Calculated properties

r²SCAN predicts that Y5Pd2Bi (space group I4/mcm, no. 140) has an energy above the ground-state hull of 4 meV atom⁻¹, a cohesive energy per atom of 4.64 eV/atom, a N(EF) of 0.71 per eV per atom, a γ_band of 13.36 mJ/(mol K²), a crystal density of 6.84 g/cm^3 and a formation energy with SOC of -0.745 eV/atom.
r²SCAN gives La3CuAg2 (space group Cmmm, no. 65) an energy above the ground-state hull of 26 meV atom⁻¹, a cohesive energy per atom of 3.78 eV/atom, a N(EF) of 0.72 per eV per atom, a γ_band of 10.26 mJ/(mol K²) and a crystal density of 7.27 g/cm^3.
r²SCAN+rVV10 gives SrZrSe3 (space group Pnma, no. 62) a phonon entropy at 50 K of 24.5 J/(mol K), a phonon entropy at 100 K of 74.0 J/(mol K), a phonon entropy at 200 K of 146.5 J/(mol K), a phonon entropy at 298 K of 193.5 J/(mol K), a phonon entropy at 600 K of 279.0 J/(mol K) and a phonon entropy at 1000 K of 342.5 J/(mol K).
r²SCAN+U predicts that CaLaCrTiO6 (space group Pc, no. 7) has a phonon entropy at 50 K of 9 J/(mol K), a phonon entropy at 100 K of 41 J/(mol K), a phonon entropy at 200 K of 120 J/(mol K), a phonon entropy at 298 K of 190 J/(mol K), a phonon entropy at 600 K of 342 J/(mol K) and a phonon entropy at 1000 K of 464 J/(mol K).
PBEsol+DMFT predicts that TaCr (space group Pm-3m, no. 221) has a γ of 6.396 mJ/(mol K²).
r²SCAN predicts that Mg6GaSn5 (space group P2/m, no. 10) has an energy above the ground-state hull of 119 meV atom⁻¹, a cohesive energy per atom of 2.53 eV/atom, a N(EF) of 0.37 per eV per atom, a γ_band of 10.4 mJ/(mol K²), a crystal density of 4.94 g/cm^3 and a formation energy with SOC of -0.078 eV/atom.
r²SCAN gives ErIrGe (space group Pnma, no. 62) (remark: 4f levels left out) an energy above the ground-state hull of 0.0 meV atom⁻¹, a N(EF) of 0.30 per eV per atom, a γ_band of 2.13 mJ/(mol K²), a crystal density of 13.15 g/cm^3 and a formation energy with SOC of -1.051 eV/atom.
r²SCAN, harmonic predicts that Ag8In8SbTe7S7I (space group P1, no. 1) has a r2SCAN ratio of the top to the bottom of the first phonon gap (1 if gapless) of 1.07, a ZPVE (r²SCAN) of 23.2 meV atom⁻¹ and a r2SCAN phonon entropy Sph(298 K) of 1437 J/(mol K).